First-principles data

Crystal	Space group	Theory	Remark	Result
Mg(ClO4)2·2H2O	P-1	HSE06+D3	-	volume of the unit cell (17 atoms) 190.2 Å³
MgAg4P2 (magnesium silver phosphide)	P4_2/mnm	GGA-PBEsol	-	volume of the unit cell (Z = 2) 249.5 Å³
LiTaTe2 (lithium tantalum telluride)	P6_3/mmc	PET-OMat-S (machine-learned potential)	-	volume of the unit cell (8 atoms) 183.0 Å³; volume per atom 22.87 Å³
LiLuTe2 (lithium lutetium telluride)	P3m1	HSE06	-	volume of the unit cell 121.9 Å³; number of formula units Z 1; volume per atom 30.47 Å³
LiICl2	P63/mmc	GGA-PBEsol	-	volume of the unit cell (8 atoms) 210.9 Å³
Ir-Pt-Zn-Ga compound Ir3PtZnGa3	P4mm	r²SCAN	-	volume of the unit cell (8 atoms) 111.4 Å³; volume per atom 13.93 Å³
orthorhombic TlO4Cl	Pnma	GGA-PBEsol	-	volume of the unit cell 399.8 Å³; number of atoms in the cell 24; volume per atom 16.66 Å³
Co27Ag20Ge25Si	P-62m	r²SCAN	-	volume of the unit cell (Z = 1) 1065 Å³; volume per atom 14.59 Å³
Al2BP2As	I-4m2	r²SCAN	-	volume of the unit cell 216.9 Å³; number of atoms in the cell 12; volume per atom 18.07 Å³
Mn-Ni-Zn compound MnNiZn	P-4m2	r²SCAN	-	volume of the unit cell (Z = 4) 151.8 Å³
CrB-type YSi	-	GGA-PBEsol	-	volume of the unit cell (8 atoms) 168.6 Å³
CdZnAs4 (cadmium zinc arsenide)	F222	vdW-DF-cx	-	volume of the unit cell 567.8 Å³; number of formula units Z 4
hexahydroborite (Ca[B(OH)4]2·2H2O)	-	r2SCAN+rVV10	-	volume of the unit cell (Z = 2) 389.0 Å³
LaLuSe3 (lanthanum lutetium selenide)	Cmcm	r2SCAN+rVV10	-	volume of the unit cell (Z = 4) 527.4 Å³
HfVO4 (hafnium vanadium oxide)	P2_1/c	SevenNet-0 (machine-learned potential)	-	volume of the unit cell 262.2 Å³; number of atoms in the cell 24
α-quartz SiO2	P3_121	PW91	-	volume of the unit cell 115.1 Å³; number of atoms in the cell 9; volume per atom 12.79 Å³
SrInGe	Pnma	GGA-PBEsol	-	volume of the unit cell 314.1 Å³; number of formula units Z 4
Mg2AgInS4	Fmm2	HSE06	-	volume of the unit cell 756.7 Å³; number of atoms in the cell 32; volume per atom 23.65 Å³
W-Mo compound W4Mo	Fmmm	EAM (force field)	-	volume of the unit cell 316.9 Å³; number of formula units Z 4
CuAl2-type Ta2Ni	I4/mcm	EAM (force field)	-	volume of the unit cell (12 atoms) 185.2 Å³
ErLuTe2 (erbium lutetium telluride)	R-3m	GGA-PBEsol	-	volume of the unit cell (hexagonal axes, 12 atoms) 320.9 Å³
HgWO4 (mercury tungsten oxide)	C2/c	HSE06	-	volume of the unit cell 336.2 Å³; number of atoms in the cell 24
MnP-type NiSi	Pnma	GGA-PBEsol	-	volume of the unit cell (8 atoms) 94.72 Å³
MgSbSe2I	C2/m	r2SCAN+SOC	-	volume of the unit cell (20 atoms) 569.6 Å³; volume per atom 28.48 Å³
Zn8NiTa15N32 (zinc nickel tantalum nitride)	C2	r2SCANh	-	volume of the unit cell 1313 Å³; number of formula units Z 2
TiPd3	I4/mmm	r²SCAN	-	volume of the unit cell 236.6 Å³; number of formula units Z 4; volume per atom 14.79 Å³
YZrC2 (yttrium zirconium carbide)	P4/mmm	OFR2	-	volume of the unit cell 57.07 Å³; number of formula units Z 1
La-Sc-Ni compound La2ScNi9	R-3m	SevenNet-0 (machine-learned potential)	-	volume of the unit cell (hexagonal axes) 524.2 Å³; number of formula units Z 3
AgAl5Se8 (silver aluminum selenide)	P-42m	GGA-PBEsol	-	volume of the unit cell (14 atoms) 339.2 Å³
TbMn2B2 (terbium manganese boride)	I4/mmm	r²SCAN	not the ground state; doubtful	volume of the unit cell (Z = 2) 127.6 Å³; volume per atom 12.76 Å³
Tl2HgBr4 (thallium mercury bromide)	C2/m	r2SCAN+rVV10	-	volume of the unit cell 450.4 Å³; number of atoms in the cell 14
ScNb2Pd	P4/mmm	r²SCAN	-	volume of the unit cell 144.7 Å³; number of atoms in the cell 8; volume per atom 18.09 Å³